Calculated properties

compound & symmetry & theory & result \\
\hline
Sc₄TeSe₃Cl₄ & No. 42 & HSE06+D3 & conventional cell volume (Z = 4) 1263 Å³ \\
Mg₂Fr₄TeSe₃ & No. 8 & DFT (r2SCAN) & unit cell volume 824.6 Å³; number of formula units Z 2; volume per atom 41.23 Å³ \\
Ta₂LiNaO₆ & No. 65 & rSCAN & volume of the conventional unit cell 231.9 Å³; number of atoms in the cell 20 \\
Hg₃CuZr₄ & No. 139 & DFT (PBE) & volume of the unit cell (16 atoms) 328.3 Å³ \\
Au₂K₁₀AsP₃ & No. 156 & revPBE & unit cell volume 567.7 Å³; number of formula units Z 1 \\
Cu₂MgTe₂ & No. 115 & DFT (LDA) & cell volume V 112.1 Å³; number of formula units Z 1; volume per atom 22.42 Å³ \\
Ag₃F₁₃ & No. 1 & DFT (PBE) & unit cell volume (16 atoms) 284.3 Å³; volume per atom 17.77 Å³ \\
Ba8As4OH2 & I4/mmm & MACE-MPA-0 (machine-learned potential) & unit cell volume (Z = 2) 955.8 Å³ \\
TaNbGe & No. 139 & DFT (r2SCAN) & conventional cell volume (Z = 4) 207.6 Å³ \\
SrBa₃Po₄ & No. 221 & hybrid DFT (HSE06) & conventional cell volume 358.9 Å³; number of formula units Z 1 \\
Ca₂PAt & No. 166 & DFT (r2SCAN) & unit-cell volume (hexagonal axes, Z = 3) 370.8 Å³ \\
V₂ZrHfC₃N & No. 10 & hybrid DFT (HSE06) & conventional cell volume (16 atoms) 167.2 Å³ \\